Simulation summary

We ran self-consistent phonons (a learned potential corrected by r²SCAN+rVV10, on DFT's structure as the potential relaxed it when warm) on Cs₂KBi (P6₃/mmc, No. 194) (temperature: 600) and found that its SCPH stabilisation temperature with a machine-learned force field corrected to the r2SCAN level is 0.0 K and its degree of anharmonicity σ at 600 K from SCPH with a machine-learned potential corrected to r2SCAN, neglecting zero-point vibrations is 0.84.

When NaCd2SbTe (P-3m1) (temperature: 600) is calculated with self-consistent phonons (a learned potential corrected by r²SCAN, on DFT's structure as the potential relaxed it when warm), the SCPH stabilisation temperature with a machine-learned force field corrected to the r2SCAN level is 0.0 K.

We ran self-consistent phonons (a learned potential corrected by r²SCAN, on DFT's structure as the potential relaxed it when warm) on LiAgBr₂ (R-3m, No. 166) (temperature: 300) and found that its SCPH stabilisation temperature with a machine-learned force field corrected to the r2SCAN level is 0.0 K.

We ran self-consistent phonons (a learned potential corrected by r²SCAN+rVV10, on DFT's structure as the potential relaxed it when warm) on Cs₂Te₂ (Cmmm, No. 65) (temperature: 300) and found that its SCPH stabilisation temperature with a machine-learned force field corrected to the r2SCAN level is 0.0 K and its degree of anharmonicity σ at 300 K from SCPH with a machine-learned potential corrected to r2SCAN, neglecting zero-point vibrations is 0.28.

We ran self-consistent phonons (a learned potential corrected by r²SCAN, on DFT's structure as the potential relaxed it when warm) on ZrV2O7 (R-3) (temperature: 300) and found that its SCPH stabilisation temperature with a machine-learned force field corrected to the r2SCAN level is 0.0 K and its degree of anharmonicity σ at 300 K from SCPH with a machine-learned potential corrected to r2SCAN, neglecting zero-point vibrations is 0.28.